Calculated properties

Q: What does r²SCAN give for La₃Zn₄Ga₄ in No. 71 (remark: metallic, and in good metals electrons carry most of the heat)?
A: The ratio of bulk to shear moduli (K/G) is 1.68, the longitudinal acoustic velocity is 4.43 km s⁻¹, the shear sound velocity is 2.55 km s⁻¹, the average elastic wave velocity v_m is 2.84 km s⁻¹, the Debye temp. is 302 K and the minimum lattice thermal conductivity is 0.68 W/m-K.

Task: estimate the r²SCAN result for BiSF in No. 186.
Answer: ratio of bulk to shear moduli (K/G) 2.83, longitudinal acoustic velocity 3.30 km s⁻¹, shear sound velocity 1.62 km s⁻¹, average elastic wave velocity v_m 1.82 km s⁻¹, Debye temp. 194 K and minimum lattice thermal conductivity 0.47 W/m-K

Task: estimate the r²SCAN result for Mo₂IrPt in No. 25 (remark: metallic, and in good metals electrons carry most of the heat).
Answer: ratio of bulk to shear moduli (K/G) 1.76, longitudinal acoustic velocity 5.87 km s⁻¹, shear sound velocity 3.34 km s⁻¹, average elastic wave velocity v_m 3.71 km s⁻¹, Debye temp. 449 K and minimum lattice thermal conductivity 1.2 W/m-K

Task: estimate the r2SCAN+rVV10 result for La₆YTe₈ in No. 225 (remark: metallic, and in good metals electrons carry most of the heat).
Answer: ratio of bulk to shear moduli (K/G) 1.98, longitudinal acoustic velocity 3.77 km s⁻¹, shear sound velocity 2.07 km s⁻¹, average elastic wave velocity v_m 2.31 km s⁻¹, Debye temp. 210 K and minimum lattice thermal conductivity 0.41 W/m-K

Q: What does r2SCAN+U give for MoP₄O₁₂ in No. 15?
A: The ratio of bulk to shear moduli (K/G) is 1.46, the longitudinal acoustic velocity is 5.05 km s⁻¹, the shear sound velocity is 3.03 km s⁻¹, the average elastic wave velocity v_m is 3.35 km s⁻¹, the Debye temp. is 426 K and the minimum lattice thermal conductivity is 1.1 W/m-K.

Q: What does r²SCAN give for YCu₂In₅ in No. 71 (remark: metallic, and in good metals electrons carry most of the heat)?
A: The ratio of bulk to shear moduli (K/G) is 2.56, the longitudinal acoustic velocity is 3.82 km s⁻¹, the shear sound velocity is 1.93 km s⁻¹, the average elastic wave velocity v_m is 2.17 km s⁻¹, the Debye temp. is 232 K and the minimum lattice thermal conductivity is 0.55 W/m-K.

Task: estimate the r²SCAN result for Sc₂CoGeSi in No. 12 (remark: metallic, and in good metals electrons carry most of the heat).
Answer: ratio of bulk to shear moduli (K/G) 1.49, longitudinal acoustic velocity 6.59 km s⁻¹, shear sound velocity 3.92 km s⁻¹, average elastic wave velocity v_m 4.34 km s⁻¹, Debye temp. 508 K and minimum lattice thermal conductivity 1.2 W/m-K

Task: estimate the r²SCAN result for Ni2Pt3Cu in P4/mmm (remark: metallic, and in good metals electrons carry most of the heat).
Answer: ratio of bulk to shear moduli (K/G) 2.52, longitudinal acoustic velocity 4.63 km s⁻¹, shear sound velocity 2.36 km s⁻¹, average elastic wave velocity v_m 2.64 km s⁻¹, Debye temp. 333 K and minimum lattice thermal conductivity 0.93 W/m-K